Computed values

1. SrRh2Sb2 [C2/m]: r2SCAN V_zz at the Sr nucleus -5.92 ×10²¹ V/m², EFG asymmetry parameter η at the Sr site 0.59, Sr quadrupolar coupling constant C_Q (absolute value) 43.6 MHz, highest NQR transition frequency for Sr 7.06 MHz, V_zz at the Rh nucleus 3.75 ×10²¹ V/m², EFG asymmetry parameter η at the Rh site 0.59
2. FeNi2 [I4/mmm]: EAM (force field) incompressibility 278 GPa